Calculated properties

La₂Au₃Cu (Pmm2); DFT-r2SCAN; unit cell volume (6 atoms) 141.2 Å³